First-principles data

r2SCAN gives tetragonal rubidium gold carbide (RbAuC2) in P4/mmm a cell volume per atom of 26.2 Å³ per atom. GFN1-xTB (tight binding) gives cubic nickel silicide (Ni3Si) in Pm-3m a cell volume per atom of 12.7 Å³ per atom.